At the HSE06 + SOC level, tetragonal CdIn2SiAs4 in I-42m, No. 121 shows a σ_aa/τ at zero doping and T = 600 K of 0.00035 ×10¹⁸ per Ω m s, a σ_aa/τ at zero doping and T = 900 K of 0.015 ×10¹⁸ per Ω m s, an undoped electrical conductivity over relaxation time along the c axis at 600 K of 0.00034 ×10¹⁸ per Ω m s and an undoped electrical conductivity over relaxation time along the c axis at 900 K of 0.014 ×10¹⁸ per Ω m s. According to HSE06 + SOC, orthorhombic ZrCoP in Pnma, No. 62 has an undoped electrical conductivity over relaxation time along the c axis at 300 K of 17 ×10¹⁸ per Ω m s, an undoped electrical conductivity over relaxation time along the c axis at 600 K of 25 ×10¹⁸ per Ω m s and an undoped electrical conductivity over relaxation time along the c axis at 900 K of 33 ×10¹⁸ per Ω m s. According to HSE06 + SOC, trigonal BaGaGeH in P3m1, No. 156 has a 600 K conductivity-to-relaxation-time ratio (undoped) of 0.0014 ×10¹⁸ per Ω m s and a 900 K conductivity-to-relaxation-time ratio (undoped) of 0.047 ×10¹⁸ per Ω m s. According to r2SCAN + SOC, CuAuAl2O4 in P-6m2 (remark: The undoped crystal's own electrons and holes change the coefficient by 10 μV/K or more up to 10¹⁸ per cm³ at 900 K, and the second set's often at heavier doping and lower temperature too. Those values hang on the gap, and on giving electrons and holes the same relaxation time. r2SCAN usually makes a gap too narrow. HSE06 gives these bands a gap of 2.11 eV) has a σ_aa/τ at zero doping and T = 900 K of 0.0041 ×10¹⁸ per Ω m s and an undoped electrical conductivity over relaxation time along the c axis at 900 K of 0.0046 ×10¹⁸ per Ω m s. According to r2SCAN + SOC, YAg3Te3 in R-3 has a σ_aa/τ at zero doping and T = 600 K of 4.9e-05 ×10¹⁸ per Ω m s, a σ_aa/τ at zero doping and T = 900 K of 0.0045 ×10¹⁸ per Ω m s, an undoped electrical conductivity over relaxation time along the c axis at 600 K of 5.3e-05 ×10¹⁸ per Ω m s and an undoped electrical conductivity over relaxation time along the c axis at 900 K of 0.0056 ×10¹⁸ per Ω m s. According to HSE06 + SOC, monoclinic Hg2CdTe3 in Cc, No. 9 has an undoped electrical conductivity over relaxation time along the best-conducting direction at 300 K of 0.030 ×10¹⁸ per Ω m s, an undoped electrical conductivity over relaxation time along the best-conducting direction at 600 K of 0.36 ×10¹⁸ per Ω m s, an undoped electrical conductivity over relaxation time along the best-conducting direction at 900 K of 0.98 ×10¹⁸ per Ω m s, an undoped σ/τ along the second-best conducting axis at 300 K of 0.030 ×10¹⁸ per Ω m s, an undoped σ/τ along the second-best conducting axis at 600 K of 0.35 ×10¹⁸ per Ω m s and an undoped σ/τ along the second-best conducting axis at 900 K of 0.97 ×10¹⁸ per Ω m s. According to r2SCAN + SOC, Hg4Se3S in Pmn21 (remark: The undoped crystal's own electrons and holes change the coefficient by 10 μV/K or more up to 10¹⁹ per cm³ at 300 K, up to 10²⁰ at 600 K and up to 10²⁰ at 900 K, and the second set's often at heavier doping and lower temperature too. Those values, of which some even have their sign reversed, hang on the gap, and on giving electrons and holes the same relaxation time. r2SCAN usually makes a gap too narrow. HSE06 gives these bands a gap of 0.01 eV) has an undoped electrical conductivity over relaxation time along the c axis at 300 K of 0.64 ×10¹⁸ per Ω m s, an undoped electrical conductivity over relaxation time along the c axis at 600 K of 1.9 ×10¹⁸ per Ω m s and an undoped electrical conductivity over relaxation time along the c axis at 900 K of 3.6 ×10¹⁸ per Ω m s. According to r2SCAN + SOC, tetragonal BeZnSn2As4 in I-42m, No. 121 (remark: The undoped crystal's own electrons and holes change the coefficient by 10 μV/K or more up to 10¹⁸ per cm³ at 600 K and up to 10¹⁹ at 900 K, and the second set's often at heavier doping and lower temperature too. Those values, of which some even have their sign reversed, hang on the gap, and on giving electrons and holes the same relaxation time. r2SCAN usually makes a gap too narrow. HSE06 gives these bands a gap of 0.73 eV) has a 300 K conductivity-to-relaxation-time ratio (undoped) of 0.00059 ×10¹⁸ per Ω m s, a 600 K conductivity-to-relaxation-time ratio (undoped) of 0.076 ×10¹⁸ per Ω m s and a 900 K conductivity-to-relaxation-time ratio (undoped) of 0.54 ×10¹⁸ per Ω m s. According to r2SCAN + SOC, monoclinic ScSbSe3 in P21/m, No. 11 (remark: The undoped crystal's own electrons and holes change the coefficient by 10 μV/K or more up to 10¹⁸ per cm³ at 900 K, and the second set's often at heavier doping and lower temperature too. Those values hang on the gap, and on giving electrons and holes the same relaxation time. r2SCAN usually makes a gap too narrow. HSE06 gives these bands a gap of 1.08 eV) has an undoped electrical conductivity over relaxation time along the best-conducting direction at 600 K of 0.0042 ×10¹⁸ per Ω m s, an undoped electrical conductivity over relaxation time along the best-conducting direction at 900 K of 0.086 ×10¹⁸ per Ω m s, an undoped σ/τ along the second-best conducting axis at 600 K of 0.0039 ×10¹⁸ per Ω m s, an undoped σ/τ along the second-best conducting axis at 900 K of 0.073 ×10¹⁸ per Ω m s, an undoped electrical conductivity over relaxation time along the third principal axis at 600 K of 0.0018 ×10¹⁸ per Ω m s and an undoped electrical conductivity over relaxation time along the third principal axis at 900 K of 0.032 ×10¹⁸ per Ω m s. At the r2SCAN + SOC level, Zn2SnGeAs4 in I-4 (remark: The undoped crystal's own electrons and holes change the coefficient by 10 μV/K or more up to 10¹⁸ per cm³ at 600 K and up to 10¹⁹ at 900 K, and the second set's often at heavier doping and lower temperature too. Those values, of which some even have their sign reversed, hang on the gap, and on giving electrons and holes the same relaxation time. r2SCAN usually makes a gap too narrow. HSE06 gives these bands a gap of 0.82 eV) shows a 300 K conductivity-to-relaxation-time ratio (undoped) of 0.00071 ×10¹⁸ per Ω m s, a 600 K conductivity-to-relaxation-time ratio (undoped) of 0.072 ×10¹⁸ per Ω m s and a 900 K conductivity-to-relaxation-time ratio (undoped) of 0.40 ×10¹⁸ per Ω m s. At the r2SCAN + SOC level, tetragonal MgBeSi2As4 in I-4, No. 82 shows a 900 K conductivity-to-relaxation-time ratio (undoped) of 0.0015 ×10¹⁸ per Ω m s. According to HSE06 + SOC, rhombohedral Bi2Sn3Te2S4 in R-3m, No. 166 has a 300 K conductivity-to-relaxation-time ratio (undoped) of 0.14 ×10¹⁸ per Ω m s, a 600 K conductivity-to-relaxation-time ratio (undoped) of 1.2 ×10¹⁸ per Ω m s and a 900 K conductivity-to-relaxation-time ratio (undoped) of 3.0 ×10¹⁸ per Ω m s.